HSE06 predicts that monoclinic AlCoH2O4 (#11) has a calculated least direct gap of 4.29 eV.
r2SCAN predicts that tetragonal AuPtSb2Sc2 (#115) has a resistivity at 300 K of a square wire 8 nm wide in r2SCAN of 138.5 μΩ cm.